Simulation summary

Crystal	Space group	Method	Result
triclinic Li2PdS2O8	P-1	r2SCAN	effective electron mass at 11° to the a direction 9.0 mₑ; m_e* at 16° from the (010) plane normal 31 mₑ
Ca2GeTe4	Pnma	r²SCAN+rVV10	m_e*[010] 0.55 mₑ; electron effective mass along c 0.74 mₑ; a-axis electron effective mass 0.84 mₑ